Calculated properties

Task: estimate the r²SCAN result for Rb$_{2}$PbO$_{3}$ (space group Cmc2$_{1}$, #36).
Answer: average Rb Bader charge 0.85 e, average Pb Bader charge 1.92 e and average O Bader charge -1.20 e

Task: estimate the r2SCAN+rVV10 result for Na$_{3}$Li$_{3}$MgI$_{8}$ (space group R$\bar{3}$m, #166).
Answer: energy above the convex hull 8 meV per atom, cohesive energy per atom 2.82 eV per atom, crystal density 4.03 g/cc and formation enthalpy with spin-orbit coupling -1.356 eV per atom

Q: What does r2SCAN+rVV10 give for Ba$_{3}$LaInS$_{6}$ (space group R$\bar{3}$c, #167)?
A: The average Ba Bader charge is 1.49 e, the average La Bader charge is 1.88 e, the average In Bader charge is 1.38 e and the average S Bader charge is -1.29 e.

Q: What does PBEsol give for Ti$_{5}$Au$_{7}$ (space group C2/m, #12)?
A: The magnetic moment per atom is 0.1 μ_B/atom.

Q: What does r²SCAN give for Ca5CrN5 (space group C2/m)?
A: The electron effective mass for density of states calculations is 1.3 m₀, the N$_{c}$ at 300 K is 3.8e+19 cm^-3, the splitting between the lowest and second-lowest conduction bands is 0.52 eV, the effective mass (holes) is 1.7 m₀, the m$_{dh}$* is 4.8 m₀ and the N$_{v}$ at 300 K is 2.7e+20 cm^-3.

Q: What does MS-PBEl give for BaCu$_{4}$As$_{2}$ (space group Cmmm, #65) (+1.2% isotropic strain within the (100) plane)?
A: The calculated electronic band gap is 0.0 eV.

Q: What does r²SCAN give for MgAuO$_{2}$ (space group Cmmm, #65)?
A: The bulk modulus K is 149 GPa.

Task: estimate the r²SCAN result for YbNiGe2 (space group Immm).
Answer: number of 4s electrons per germanium atom in filled states 1.3, occupied Ge 4s band center relative to the Fermi level -8.72 eV, number of 4p electrons per germanium atom in filled states 2.8 and occupied Ge 4p band center relative to the Fermi level -3.17 eV

Task: estimate the PET-MAD-S 1.6 (machine-learned potential) result for ZrTaSi (space group I4/mmm, #139) (under +4.5% shear between [001] and [100]).
Answer: lowest optical-branch frequency at the BZ center (negative for an imaginary mode) 133.3 cm⁻¹

Task: estimate the r2SCAN+D3(BJ)-ATM result for TeSeO$_{6}$ (space group R$\bar{3}$, #148) (+2.4% [0001] uniaxial strain).
Answer: calculated min. direct gap 1.473 eV

Q: What does HSE06 give for Ca$_{5}$Lu$_{2}$O$_{8}$ (space group Immm, #71)?
A: The calculated lowest direct bandgap is 4.76 eV.

Task: estimate the r²SCAN result for Sr3(SeO3)2Cl2 (space group C2).
Answer: average Bader volume of Sr 17.3 Å3, average Bader volume of Se 16.3 Å3, average Bader volume of Cl 32.6 Å3 and average Bader volume of O 15.5 Å3

Task: estimate the r²SCAN result for Cu$_{4}$PdAl$_{5}$O$_{10}$ (space group C2/m, #12).
Answer: crystal density 5.44 g/cc, E$_{hull}$ (compound itself excluded from the hull) 19 meV per atom, cohesive energy per atom 5.56 eV per atom and electronic density of states at the Fermi level N(E$_{F}$) 0.12 per eV per atom

Q: What does r2SCAN+rVV10 give for cubic BP(110)/orthorhombic LaRhO$_{3}$(100)?
A: The interfacial work of separation is 3.26 J/m^2, the minimum distance across the interface d$_{min}$ is 1.42 Å and the interfacial dipole energy is 1.29 eV.

Q: What does r²SCAN give for LaPd$_{2}$Sn (space group Pnma, #62)?
A: The Fermi-level density of states is 0.31 per eV per atom.

Task: estimate the r²SCAN result for Ba2IrPtGe (space group P4/nmm).
Answer: E$_{f}$ -0.7 eV per atom